DFT results

La₂RuRhP₂O₂ (P4̄m2, No. 115)
functional: r2SCAN
principal EFG component V_zz at the La site: 2.25 ×10²¹ V/m²
EFG asymmetry parameter η at the La site: 0.42
abs(C_Q) for La: 11.2 MHz
highest-frequency La NQR line: 2.35 MHz
principal EFG component V_zz at the Rh site: 2.22 ×10²¹ V/m²
EFG asymmetry parameter η at the Rh site: 0.00

CrAl (P4/nmm, No. 129)
functional: r2SCAN
R at λ = 450 nm: 54 %
R at λ = 550 nm: 52 %
R at λ = 633 nm: 52 %
R at λ = 650 nm: 54 %

Ti₃VC₄ (Cmmm, No. 65)
functional: r2SCAN
remark: metallic, and in good metals electrons carry most of the heat
κ_el at 300 K from the Wiedemann–Franz relation: 30 W/(m·K)
ratio of bulk modulus to shear modulus: 1.34
longitudinal sound velocity v_L: 10.4 km s⁻¹
transverse sound velocity: 6.34 km s⁻¹
mean acoustic wave velocity: 7.01 km s⁻¹
Debye temperature θ_D: 975 K
amorphous limit of the lattice thermal conductivity: 2.8 W/(m·K)

CsGd₂CuSeS₃ (Cmcm, No. 63)
functional: r²SCAN+rVV10
abs(C_Q) for Gd: 111 MHz
highest-frequency Gd NQR line: 58.8 MHz
principal EFG component V_zz at the Cu site: -2.69 ×10²¹ V/m²
EFG asymmetry parameter η at the Cu site: 0.31
abs(C_Q) for Cu: 14.3 MHz
highest-frequency Cu NQR line: 7.28 MHz

lanthanum disilicate (P1, No. 1)
functional: r2SCAN
O 2p orbital occupancy per atom: 5.0
O 2p-band center vs. VBM (occupied states): -2.21 eV

Rb₂TbScTe₄ (P2/m, No. 10), substitutional zirconium on the terbium site (Zr_Tb)
functional: r²SCAN+rVV10 with HSE06 band edges
PL band width W(300 K) for hole capture by the 0 state: 0.27 eV

Rb2MoO2F4 (Ama2), Rb vacancy, site 4b at 0.25 0.05 0
functional: r²SCAN with HSE06 band edges
remark: further charges may be stable
number of unpaired electrons per defect of charge 0: 1
number of unpaired electrons per defect of charge -1: 0.00

LiAlP₄O₁₂ (Pbcn, No. 60)
functional: r2SCAN
energy above the ground-state hull: 1 meV/atom
atomisation energy per atom: 5.46 eV/atom
theoretical density: 2.53 g cm⁻³
experiment: density 2.541 g/cm³ (orthorhombic, single crystal, calculated from X-ray cell)

ZrNbW4Cr2N4 (I4mm), -1.2% uniaxial strain along [001]
functional: r2SCAN
density of electronic states g(E) within roughly 0.4 eV on either side of the Fermi level: 0.336 states/eV per atom
E_strained − E_unstrained: 2.602 meV/atom
σ_uniaxial (tensile > 0): -5.908 GPa

indium monosulfide (Pnnm, No. 58)
functional: mBEEF
effective mass of electrons: 0.41 m_0
experiment: electron mass 0.4 m_e (orthorhombic)

NaBa₃TaO₆ (R3̄c, No. 167), at a temperature of 300 K
functional: r2SCAN
cutoff frequency for 50% of the phonon heat transport: 45 1/cm
cutoff frequency for 90% of the phonon heat transport: 133 1/cm

Fr5Br2Cl3 (C2/m)
functional: r²SCAN+rVV10
mean atomic volume: 46.4 Å³/atom

CsLa(SO4)2 (P21/c)
functional: r2SCAN
nearest-neighbour S–O distance: 1.47 Å
nearest-neighbour La–O distance: 2.48 Å
nearest-neighbour Cs–O distance: 3.20 Å

MgHgZnTe₃ (Cm, No. 8)
functional: PBEsol
reciprocal of the direction-averaged inverse hole effective mass: 0.178 m_0
G_VRH: 15.34 GPa
Young's modulus E in the Hill approximation: 41.02 GPa
Poisson's ratio (Voigt–Reuss–Hill average): 0.337
longitudinal wave velocity of the polycrystalline aggregate: 3.266 km s⁻¹

Mo(S₂O₅)(SO₄) (Cc, No. 9)
functional: r²SCAN+U
nearest-neighbour S–O distance: 1.42 Å
nearest-neighbour Mo–O distance: 1.96 Å

Ba3SrCa2W2O12 (P1)
functional: r2SCAN
theoretical density: 6.48 g cm⁻³